Simulation summary

Task: estimate the r2SCAN+U result for Ba6Cr5VO24 (space group P21/m).
Answer: ΔE<sub>f</sub> -2.5 eV per atom

Task: estimate the r2SCAN result for N<sub>3</sub>RhSr<sub>3</sub> (space group P6<sub>3</sub>/m, #176).
Answer: lattice parameter a 7.653 Å and c 5.313 Å

Task: estimate the r2SCAN result for Ag<sub>5</sub>Cl<sub>8</sub>La (space group I-4, #82).
Answer: principal EFG component V<sub>zz</sub> at the La site 8.37 ×10²¹ V/m², asymmetry parameter of the electric field gradient at La 0.00, magnitude of e²qQ/h at the La site 41.7 MHz and frequency of the uppermost La NQR line 8.94 MHz

Q: What does PET-MAD-S 1.6 (machine-learned potential) give for MgSi<sub>3</sub>Sr (space group I-4m2, #119)?
A: The incompressibility is 58 GPa.

Task: estimate the r2SCAN result for LiNpAsO (space group P4/nmm).
Answer: magnetic moment at the Np site 2.80 μB, magnetic moment at the As site -0.13 μB and magnetic moment at the O site -0.05 μB

Task: estimate the HSE06 with r2SCAN's spin-orbit shift result for a W<sub>0.5</sub>Mo<sub>0.5</sub>Te<sub>2</sub>/MoS<sub>2</sub> heterobilayer.
Answer: calculated E<sub>g</sub>(MoS<sub>2</sub>) 2.07 eV and calculated E<sub>g</sub>(W0.5Mo0.5Te2) 1.29 eV

Q: What does r2SCAN give for Ti<sub>3</sub>VW (space group P-1, #2)?
A: The largest sphere-integrated spin magnetisation is 1.36 μB.

Task: estimate the r2SCAN result for MoPd3 (space group Pmmn).
Answer: number of 4d electrons per molybdenum atom in filled states 5.1, Mo 4d-band center vs. E<sub>F</sub> (occupied states) -2.83 eV, number of 4d electrons per palladium atom in filled states 9.2 and Pd 4d-band center vs. E<sub>F</sub> (occupied states) -3.55 eV

Task: estimate the TM result for Al<sub>2</sub>RhRu<sub>2</sub>Ti (space group Cmmm, #65) (uniaxially strained by +2.4% along [010]).
Answer: mean density of states in a window of roughly ±0.2 eV centred on E<sub>F</sub> 0.388 states/eV per atom

Q: What does HSE06 give for Na6ZnO4 (space group P63mc)?
A: The calculated bandgap is 3.2 eV.

Q: What does r2SCAN give for crystalline TaW on top of a-ZrO<sub>2</sub>, with 2 O/nm² at the interface (remark: a learned potential made the glass)?
A: The work function Φ of the detached electrode is 4.521 eV and the unrelaxed work of separation is 3.884 J/m².

Task: estimate the r2SCAN result for Zr2CuAl5 (space group Pbam).
Answer: V/N 17 Å³/atom